Ge3SSeTe (Cm) / PET-OMat-S (machine-learned potential) / unit cell volume (12 atoms) 296.2 Å³
Ca5N2SeS (Cm, #8) / DFT-PBEsol / unit cell volume 372.3 Å³ / number of formula units Z 2 / volume per atom 20.68 Å³
CrMoB2 (I4_1md, #109) / DFT-r2SCAN / unit cell volume 150.6 Å³ / number of formula units Z 4
Cu2HfMg (P4/mmm, #123) / DFT (LDA) / unit cell volume (4 atoms) 61.41 Å³
IrAlLi4O6 (C2, #5) / DFT-r2SCAN / unit cell volume 206.6 Å³ / number of formula units Z 2
Mn5Al3 (Im-3m) / DFT-PBEsol / unit cell volume (16 atoms) 189.7 Å³ / volume per atom 11.86 Å³
ZrTiSiGe (Pmmm) / PET-OMAD-S (machine-learned potential) / unit cell volume 131.9 Å³ / number of formula units Z 2 / volume per atom 16.49 Å³
Au2CuO4 (P4/m, #83) / DFT-r2SCAN / unit cell volume 104.4 Å³ / number of formula units Z 1 / volume per atom 14.91 Å³
SnAg2Sb (R-3m, #166) / DFT-PBEsol / unit cell volume (hexagonal axes) 268.1 Å³ / number of formula units Z 3 / volume per atom 22.34 Å³
NiSrPO5 (C2, #5) / PBE+U / unit cell volume 652.3 Å³ / number of formula units Z 6 / volume per atom 13.59 Å³
CoScC2 (Amm2, #38) / DFT-HSE06 / unit cell volume 82.23 Å³ / number of formula units Z 2
HfSb (Fm-3m, #225) / DFT-PBEsol / unit cell volume 188.8 Å³ / number of formula units Z 4
MgGeP2 (I-42d, #122) / PET-OMAD-S (machine-learned potential) / unit cell volume 351.1 Å³ / number of atoms in the cell 16 / volume per atom 21.94 Å³
Al4PAs3 (Cm, #8) / LAK / unit cell volume 365.1 Å³ / number of formula units Z 2 / volume per atom 22.82 Å³
NiFe5Mn (I4mm, #107) / MEAM (force field) / unit cell volume (14 atoms) 165.1 Å³
PtSe2 (Pnnm, #58) / MS0 / unit cell volume 123.4 Å³ / number of formula units Z 2